Simulation summary

## tetragonal CsBa2Fe2F11 (space group I4/mmm)
r2SCAN+U results
magnetic moment: 0.0 μB/atom